DFT results

According to PBE, TbOs2SiB in I4mm has a mass density of 12.60 g/cm3, an energy above the convex hull of competing phases of 84 meV per atom and a N(EF) of 0.67 per eV per atom.
According to r2SCAN, RbKGe₂I₆ in P1, no. 1 has an average volume per atom of 42 Å³ per atom.
At the r2SCAN level, TiPdP in P6̄2m, no. 189 shows a net magnetization of 0.2 μB per atom.
According to HSE06, rock-salt MgS in Fm-3m has a theoretical band gap Eg of 3.8 eV.
At the PBEsol level, AlBN₂ in P3m1, no. 156 (-1.5% uniaxial strain along [1-100]) shows an electron effective mass of 0.49 m_e.
At the r2SCAN level, Li₃LaP₂ in P3̄m1, no. 164 shows a shear modulus of 46.7 GPa and a modulus of elasticity in tension of 111 GPa.
At the r²SCAN+rVV10 level, Na2TiBr6 in P-31m shows a net magnetization of 0.0 μB per atom.
According to PBE, PbRuSe4 in Cmmm has a DOS within ~0.4 eV of EF of 1.170 states/eV per atom and a max. atomic spin moment ms of 0.444 μ_B.
According to r²SCAN+U+rVV10, VO in Cmcm, no. 63 has a mass density of 5.63 g/cm3 and an energy above the convex hull of competing phases of 34 meV per atom. In the lab, VO (rock-salt, Fm-3m) shows a density of 5.55 g/cm³ (298 K, highly defective lattice with vacancies, pyknometry).
According to r2SCAN, Al₁₇Mo₄S₃₂ in P4̄2m, no. 111 (remark: the magnetic order is undecided) has a largest local moment of 0.17 μ_B and a Js of 0.01 T.
At the r2SCAN level, KMoS₂ in P1̄, no. 2 (no spin) shows an E_f of -1.0 eV per atom.
At the HSE06 level, Cs₂NaVTe₄ in C2, no. 5 shows a theoretical direct gap Eg^dir of 1.53 eV.